First-principles data

When NiCo3Se8 (C2/m) is calculated with r2SCAN+rVV10, the cell volume is 427.9 Å³, the number of atoms in the cell is 24 and the volume per atom is 17.83 Å³.
We ran r2SCAN+rVV10 on triclinic BaAg<sub>4</sub>S<sub>3</sub> (#2) and found that its unit cell volume is 1104 Å³, its number of atoms in the cell is 48 and its volume per atom is 23.01 Å³.
When orthorhombic ZrPd<sub>2</sub>In<sub>2</sub> (#59) is calculated with r2SCAN, the unit cell volume (10 atoms) is 202.4 Å³.
When Yb2Th8Co5Ni3 (Pmm2) is calculated with r2SCAN+rVV10, the volume of the conventional unit cell (18 atoms) is 391.1 Å³.
We ran PET-OMat-S+D3(BJ) (machine-learned potential) on monoclinic Bi<sub>2</sub>InSbTe<sub>4</sub>Se<sub>2</sub> (#8) and found that its volume of the conventional unit cell is 608.6 Å³, its number of formula units Z is 2 and its volume per atom is 30.43 Å³.
When tetragonal K<sub>2</sub>AgF<sub>5</sub> (#123) is calculated with PBEsol, the conventional cell volume is 143.4 Å³, the number of formula units Z is 1 and the volume per atom is 17.93 Å³.
We ran PET-OMat-S (machine-learned potential) on trigonal Y<sub>2</sub>Pt<sub>4</sub>In<sub>3</sub> (#164) and found that its unit cell volume (Z = 1) is 187.0 Å³ and its volume per atom is 20.78 Å³.
We ran HSE06 on CsCl-type NiHf and found that its cell volume is 31.81 Å³ and its number of formula units Z is 1.
We ran r2SCAN on tetragonal LaAgSbF (#129) and found that its unit cell volume is 171.2 Å³ and its number of atoms in the cell is 8.
When orthorhombic Cs<sub>2</sub>AlF<sub>5</sub> (#31) is calculated with r2SCAN, the cell volume V is 922.1 Å³ and the number of atoms in the cell is 48.
When tetragonal RhCuAg (#129) is calculated with r2SCAN, the cell volume V is 85.02 Å³ and the number of atoms in the cell is 6.
We ran r2SCAN on rhombohedral InAlSi<sub>2</sub>S<sub>6</sub> (#146) and found that its cell volume (hexagonal axes) is 643.8 Å³ and its number of atoms in the cell is 30.